Calculations on YbCs2Br4 (space group I4/mmm, tetragonal) with PET-OMat-S (machine-learned potential) yield a formation energy of -1.8 eV per atom.
With r²SCAN, we obtain for HfBiGe2O8 (space group I-4m2, tetragonal) an electrons per atom (filled shells, Bi 6s) of 1.5, a band centre from the Fermi level (filled shells, Bi 6s) of -8.54 eV, an electrons per atom (filled shells, Bi 6p) of 1.1, a band centre from the Fermi level (filled shells, Bi 6p) of -5.07 eV, an electrons per atom (filled shells, Hf 5d) of 1.6 and a band centre from the Fermi level (filled shells, Hf 5d) of -4.34 eV.
With r²SCAN, we obtain for the (0 0 1) facet of ErB2C2 (space group P4/mbm, tetragonal) (terminated by half a layer of Er over B2C2) an outer atoms move out from slab middle (Er) of -0.14 Å.
With r²SCAN, we obtain for HfCu2Se3 (space group C2/m, monoclinic) a nearest neighbours (Cu–Se) of 2.40 Å and a nearest neighbours (Hf–Se) of 2.55 Å.